DFT results

SCAN predicts that RbLiMgTe2 (space group #119) has a cell volume (10 atoms) of 321.0 Å³.
MACE-MPA-0 (machine-learned potential) gives Fe3W (space group Pm-3m) a cell volume of 46.48 Å³ and a number of atoms in the cell of 4.
MACE-MPA-0 (machine-learned potential) predicts that GaP has a cell volume (8 atoms) of 167.1 Å³.
DFT-r2SCAN gives Ta3Mo3BeSn2 (space group #189) a cell volume of 152.4 Å³ and a number of atoms in the cell of 9.
DFT-PBE predicts that LiLaEuTe3 (space group #63) has a cell volume of 785.0 Å³ and a number of formula units Z of 4.
DFT-r2SCAN gives Ca2Au3Ga2 (space group #12) a cell volume (14 atoms) of 292.2 Å³ and a volume per atom of 20.87 Å³.
DFT-r2SCAN predicts that Hf2MoSi2 (space group #127) has a cell volume (10 atoms) of 165.9 Å³.
DFT-r2SCAN gives K2Zn3S4 (space group Ibam) a cell volume of 819.7 Å³, a number of atoms in the cell of 36 and a volume per atom of 22.77 Å³.
r²SCAN+rVV10 gives LiBaSbCl6 (space group P312) a cell volume of 258.9 Å³ and a number of formula units Z of 1.
DFT-r2SCAN gives AgCdInS3 (space group #33) a cell volume of 1195 Å³ and a number of formula units Z of 8.
MACE-MPA-0 (machine-learned potential) gives Cs2SnGeI6 (space group #83) a cell volume of 463.9 Å³ and a number of formula units Z of 1.
MACE-MPA-0 (machine-learned potential) predicts that InAg (space group #194) has a cell volume of 95.71 Å³, a number of formula units Z of 2 and a volume per atom of 23.93 Å³.
DFT-r2SCAN gives ZrTi2Al (space group #38) a cell volume (Z = 4) of 291.5 Å³.
r²SCAN+rVV10 predicts that RbGeBr3 (space group #4) has a cell volume (10 atoms) of 339.2 Å³ and a volume per atom of 33.92 Å³.
DFT-r2SCAN gives Sr3HfZrO7 (space group I4mm) a cell volume of 355.2 Å³ and a number of atoms in the cell of 24.
DFT-r2SCAN gives Li3In2 (space group R-3m) a cell volume (hexagonal axes) of 284.2 Å³ and a number of atoms in the cell of 15.
DFT-r2SCAN predicts that YPd (space group #198) has a cell volume of 182.6 Å³ and a number of atoms in the cell of 8.
DFT-PBEsol gives HgMgSe2 (space group #26) a cell volume of 219.6 Å³ and a number of formula units Z of 2.
DFT-HSE06 predicts that Al3BP4 (space group #25) has a cell volume (8 atoms) of 144.4 Å³ and a volume per atom of 18.05 Å³.
EAM (force field) gives Fe2Pt (space group #164) a cell volume of 70.71 Å³, a number of formula units Z of 2 and a volume per atom of 11.79 Å³.
r²SCAN+U predicts that Fe2P2O7 (space group #14) has a cell volume of 479.6 Å³, a number of formula units Z of 4 and a volume per atom of 10.90 Å³.
DFT-PBEsol gives Ag2W3O9 (space group P-3m1) a cell volume of 173.2 Å³, a number of formula units Z of 1 and a volume per atom of 12.37 Å³.
PET-OMat-S (machine-learned potential) gives Nb2WMo2 (space group #139) a cell volume (Z = 2) of 167.9 Å³ and a volume per atom of 16.79 Å³.
DFT-r2SCAN gives LiCrHfSe4 (space group P2/m) a cell volume of 155.2 Å³ and a number of formula units Z of 1.